Computed values

BLYP run on NiAg2Cu3Ir (Cm) (remark: doubtful: it includes the strain energy of another functional's geometry) finished: energy relative to the composition-weighted average of NiAg₂Cu₄ and NiAg₂Ir₄ in their Cm forms = 41.10 meV atom⁻¹